Calculated properties

SrNi2Si2N [I4/mmm], (100) surface, 3.8 Å film / PBEsol+DMFT / γ 9.726 mJ/(mol K²)
Ti2SiC [R3m] / PBEsol+DMFT / γ 4.628 mJ/(mol K²)